Simulation summary

Calculations on BiBaO2Cl in Cmcm with r2SCAN yield a total magnetic moment of 0.00 μB per formula unit. With LDA, we obtain for MnFeNi2 in I-4m2 (remark: not the ground state) a magnetic moment of 1.32 μB per formula unit. Calculations on V2O4B in Pnma with r2SCAN yield a net moment of 0.00 μB/formula unit. Calculations on ZnCoFe2 in P4/mmm with PBE yield a net moment of 6.63 μB per formula unit.